Simulation summary

- beta-quartz silicon(IV) oxide: revPBE unit cell volume (Z = 3) 128.0 Å³, volume per atom 14.22 Å³